Computed values

Q: What does PBEsol give for calcite-type MgCO3 (+1.5% biaxial strain parallel to (0001))?
A: The hole effective mass (harmonic mean over directions) is 3.050 m0, the total energy per atom referenced to zero strain is 3.268 meV atom⁻¹ and the direction-averaged in-plane stress σ_ip (positive for tension) is 4.059 GPa.

Q: What does r²SCAN give for La3CuZn2 (#65)?
A: The electronic density of states at the Fermi level N(E_F) is 0.89 per eV per atom.

Task: estimate the r2SCAN+rVV10 result for Y3MgIn4Te8 (#166).
Answer: bare conduction-electron plasma energy E_p 1.78 eV, smallest principal value of unscreened ħω_p 1.73 eV, lowest volume plasmon energy E_p 14.58 eV, solar absorptance α_s (opaque) 67 %, light transmittance τ_v of a 10 nm layer 43 % and width of the hyperbolic region 0.00 eV

Q: What does r2SCAN+rVV10 give for orthorhombic Bi2Al4O9(100)/tetragonal CuAlS2(101), fit 2?
A: The work of separation is 0.641 J m⁻², the shortest nearest-neighbour distance across the interface is 1.80 Å and the interfacial dipole energy is -2.25 eV.

Q: What does r²SCAN give for LaYIrO5 (#59)?
A: The formation energy per atom is -2.63 eV atom⁻¹.

Q: What does r²SCAN give for Al4CO4 (#36)?
A: The specific heat c at T = 300 K is 0.776 J/(g K).

Q: What does r²SCAN give for Hf3ZrTi4Mn4Ru4 (#215) (remark: doubtful)?
A: The near-Fermi-level density of states (DOS, window half-width ≈ 0.4 eV) is 0.725 states/eV per atom, the DOS spin polarization near E_F is -65.51 %, the highest zone-center phonon frequency of the computed cell is 249.5 cm^-1, the highest spin moment of any atom is 1.732 Bohr magnetons, the orbital magnetic moment μ_L of the most magnetic species is 0.020 Bohr magnetons and the enthalpy of mixing ΔH_mix from the F-43m end members ZrTiMnRu and HfTiMnRu is 0.683 meV atom⁻¹.

Q: What does rVV10 give for Sn2Ge2Se3Te (Pm)?
A: The calculated smallest direct gap is 0.568 eV.

Q: What does r2SCAN+U give for Fe2In2O7 (Fd-3m)?
A: The interband contribution to ε_2 at 0.5 eV is 6.3, the interband contribution to ε_2 at 0.75 eV is 10, the interband contribution to ε_2 at 1 eV is 7.4, the interband contribution to ε_2 at 1.25 eV is 3.8, the interband contribution to ε_2 at 1.5 eV is 3.0 and the interband contribution to ε_2 at 2 eV is 4.0.

Task: estimate the r²SCAN result for Ti2WC3 (C2/m).
Answer: elastic tensor component C44 227 GPa, elastic tensor component C55 232 GPa, elastic tensor component C66 225 GPa, elastic tensor component C15 -34.7 GPa, elastic tensor component C25 34.8 GPa and elastic tensor component C35 1.0 GPa

Task: estimate the r²SCAN result for Pd5ZnS (#123).
Answer: mean imaginary dielectric constant ε₂ due to interband transitions at wavelengths of 800 to 2500 nm 46

Task: estimate the r²SCAN result for MoN2 (P-6m2).
Answer: vibrational contribution to the free energy at 50 K 101 meV atom⁻¹, vibrational contribution to the free energy at 100 K 101 meV atom⁻¹, vibrational contribution to the free energy at 200 K 97 meV atom⁻¹, vibrational contribution to the free energy at 298 K 89 meV atom⁻¹, vibrational contribution to the free energy at 600 K 36 meV atom⁻¹ and vibrational contribution to the free energy at 1000 K -86 meV atom⁻¹